{"formula": "half-Heusler BiHoNi", "xc": "PBEsol+U", "remark": "other calculations of this phase find no net moment", "total spin moment [μB/formula unit]": 3.55}